trigonal NiPt (P3m1); DFT (r2SCAN); unit cell volume 80.22 Å³; number of atoms in the cell 6